Within PBE+U, Li₂CoMn₃O₈ (space group C2/m, No. 12) is found to have a unit cell volume (Z = 2) of 282.5 Å³.

Sc₈Cu₃AgAl₄ (space group Pm3̄m, No. 221) was studied in DFT (LDA), where its volume of the unit cell equals 284.5 Å³, its number of formula units Z equals 1 and its volume per atom equals 17.78 Å³.

Within MACE-MPA-0 (machine-learned potential), K₃Ta₂AsO₉ (space group P3̄m1, No. 164) is found to have a volume of the conventional unit cell (15 atoms) of 183.6 Å³.

Within r2SCANh, Mg₇GaV₈O₁₆ (space group P1̄, No. 2) is found to have a unit cell volume of 310.4 Å³ and a number of atoms in the cell of 32.